r2SCAN run on Hf7ZrO16 [P-1, #2], at 600 K finished: lattice thermal conductivity = 4.9 W/(m·K), isotopically pure lattice thermal conductivity = 4.9 W/(m·K), lattice thermal conductivity of a polycrystal with 100 nm grains = 4.0 W/(m·K), lattice heat diffusivity = 1.5 mm²/s, constant-volume volumetric heat capacity ρc_v = 3.31 MJ/(m³ K), anharmonic phonon linewidth as a percentage of phonon frequency (weighted by heat capacity) = 3.2
HSE06 run on Ca2Ir4ZnP3 [P-4m2, #115], Va_{P}^0 (5-fold site), 30-atom cell finished: density of states within about 0.4 eV of the Fermi energy = 0.254 states/eV per atom